DFT results

1. SrLu2Po4 (space group P2/m, no. 10): r²SCAN+rVV10 hole effective mass in the heaviest direction 1.07 mₑ, VB1–VB2 splitting at the VBM 0.04 eV, minimum energy separation to the next conduction band for states near the CBM 1.18 eV, minimum splitting between the top two valence bands near the VBM 0.00 eV